crystal  symmetry  case  theory  result
monoclinic HfO2  #14  carbon-lanthanum pair (C_{O}–La_{Hf})  PBE0  binding energy (positive if they attract) (C_O(+4) + La_Hf(-1) → C_O–La_Hf(+3)) 1.77 eV; binding energy (positive if they attract) (C_O(+3) + La_Hf(-1) → C_O–La_Hf(+2)) 1.35 eV; binding energy (positive if they attract) (C_O(+1) + La_Hf(-1) → C_O–La_Hf(0)) 0.95 eV; binding energy (positive if they attract) (C_O(0) + La_Hf(-1) → C_O–La_Hf(-1)) 0.82 eV; binding energy (positive if they attract) (C_O(-1) + La_Hf(-1) → C_O–La_Hf(-2)) -0.01 eV; binding energy (positive if they attract) (C_O(-2) + La_Hf(-1) → C_O–La_Hf(-3)) -0.92 eV
monoclinic ZrO2  -  fluorine-gallium pair (F_{O}–Ga_{Zr})  PBE0  binding energy (positive if they attract) (F_O(+1) + Ga_Zr(0) → F_O–Ga_Zr(+1)) 0.28 eV; binding energy (positive if they attract) (F_O(+1) + Ga_Zr(-1) → F_O–Ga_Zr(0)) 0.56 eV